{"compound": "rock-salt tin monoarsenide", "space_group": "Fm-3m, #225", "method": "r²SCAN", "bulk modulus [GPa]": 72}
{"compound": "Bi3Fe2GaO9", "space_group": "Cc, #9", "method": "r²SCAN+U", "lowest optical vibration at Γ [cm⁻¹]": 56}